Simulation summary

With DFT-r2SCAN, we obtain for a random substitutional alloy of (Y0.1Sc0.9)2Si2O7 (C2/m) (remark: The cell didn't keep the structure that is given, since the atoms of one kind of site moved 0.09 Å together, so its values are those of a distorted form) a mean lengths of the given structures bonds (Y–O) of 2.25 Å and a mean lengths of the given structures bonds (Sc–O) of 2.13 Å.